{"formula": "titanium(III) oxyfluoride", "sg": "P41212", "xc": "DFT (PBEsol)", "unit-cell volume (Z = 4) [Å³]": 135.7}
{"formula": "Li17MnN6", "sg": "Pmmm", "xc": "DFT (r2SCAN)", "conventional cell volume [Å³]": 263.0, "number of formula units Z": 1}
{"formula": "Sc2PtAl", "sg": "Fm-3m", "xc": "DFT (r2SCAN)", "unit cell volume (Z = 4) [Å³]": 296.5}
{"formula": "cadmium tin arsenide", "sg": "Pbam", "xc": "r2SCAN+rVV10", "unit cell volume (16 atoms) [Å³]": 457.9}